Computed values

EAM (force field) gives Cu₂Ni (Immm, No. 71) a conventional cell volume of 70.02 Å³, a number of formula units Z of 2 and a volume per atom of 11.67 Å³. PBEsol predicts that Ta₂O₅ (Cmmm, No. 65) has a unit cell volume (14 atoms) of 192.8 Å³. r2SCAN gives TaAlO₄ (P2/c, No. 13) a cell volume of 120.5 Å³ and a number of atoms in the cell of 12. r²SCAN+rVV10 predicts that Br₂O₅ (P2₁/c, No. 14) has a unit cell volume of 440.2 Å³ and a number of formula units Z of 4. PBE predicts that Ir2BeGa (Fm-3m) has a unit cell volume (16 atoms) of 203.4 Å³. r²SCAN+rVV10 predicts that Cd₂HgMgTe₄ (I4̄, No. 82) has a conventional cell volume of 549.0 Å³, a number of formula units Z of 2 and a volume per atom of 34.31 Å³. PBEsol gives CdKFBrCl (Pm, No. 6) a unit-cell volume of 267.1 Å³ and a number of formula units Z of 2. PBEsol gives Zn₂Ag₂La (I4/mmm, No. 139) a cell volume V of 200.7 Å³ and a number of atoms in the cell of 10. r²SCAN+rVV10 predicts that Ga₃Sr₄GeN₂ (Pm, No. 6) has a conventional cell volume (Z = 1) of 233.6 Å³ and a volume per atom of 23.36 Å³. PBEsol predicts that ordered Na₀.₅Li₀.₅HgI₃ (Cm, No. 8) has a conventional cell volume (20 atoms) of 734.6 Å³. r2SCAN gives Au₃Pd₅ (Cmmm, No. 65) a volume of the conventional unit cell of 253.7 Å³ and a number of formula units Z of 2. GFN1-xTB (tight binding) gives PtNb₂S₄Se₂ (P3m1, No. 156) a volume of the conventional unit cell of 147.2 Å³, a number of atoms in the cell of 9 and a volume per atom of 16.35 Å³.